DFT results

compound & symmetry & theory & energy per atom referenced to the Cmmm atomic arrangement [meV/atom] \\
\hline
CaSnBi2O8 & Imm2 & DFT-r2SCAN & 43.06 \\
Ag2AuCu5 & Amm2 & MACE-MPA-0 (machine-learned potential) & -7.609 \\